When Ag₃F₇Mg [C2/m, no. 12] is calculated with DFT-r2SCAN, the bulk elastic modulus is 62 GPa.
When K₂O₉Si₃Ti [P6₃/m, no. 176] is calculated with DFT-r2SCAN, the bulk elastic modulus is 80 GPa.
We ran DFT-r2SCAN on Au₂Ga₃Mg₃Pd [P-62m, no. 189] and found that its bulk elastic modulus is 90 GPa.
We ran r²SCAN+rVV10 on Al₂Ba₂Bi₃ [C2/m, no. 12] and found that its bulk elastic modulus is 31 GPa.
When Pt3S5O [R3] is calculated with rVV10, the bulk elastic modulus is 55 GPa.
When FeSi3 [P21/m] is calculated with DFT-r2SCAN, the bulk elastic modulus is 155 GPa.
We ran r²SCAN+rVV10 on CaIn₂P₂ [P6₃/mmc, no. 194] and found that its bulk elastic modulus is 62 GPa.
We ran r²SCAN+rVV10 on C₄H₇ON [P-1, no. 2] and found that its bulk elastic modulus is 14 GPa.